Simulation summary

Q: What does r2SCAN+rVV10 with HSE06 band edges give for the ZnTe (100)/Ba3In2O6 (001) heterointerface?
A: The valence band offset Ev(ZnTe) − Ev(Ba3In2O6) is 1.95 eV and the conduction band offset Ec(ZnTe) − Ec(Ba3In2O6) is 1.86 eV.

Task: estimate the r2SCAN+rVV10 with HSE06 band edges result for the SrBi2Ta2O9 (100)/Sr3Ti2O7 (001) heterointerface.
Answer: valence band offset Ev(SrBi2Ta2O9) − Ev(Sr3Ti2O7) -0.609 eV and conduction band offset Ec(SrBi2Ta2O9) − Ec(Sr3Ti2O7) -0.326 eV

Q: What does r2SCAN+rVV10 with HSE06 band edges give for the InGaO3 (0001)/Li2O (111) heterointerface?
A: The valence band offset Ev(InGaO3) − Ev(Li2O) is -2.98 eV and the conduction band offset Ec(InGaO3) − Ec(Li2O) is -6.35 eV.

Q: What does r2SCAN+rVV10 with HSE06 band edges give for R-3m Bi2Te3(0001) on Pnma MoO3(100)?
A: The valence band offset Ev(Bi2Te3) − Ev(MoO3) is 2.84 eV.